Simulation summary

When AlBNP [Pmm2, No. 25] is calculated with HSE (remark: without LO-TO splitting), the highest-frequency Γ mode without LO–TO splitting is 838 cm^-1.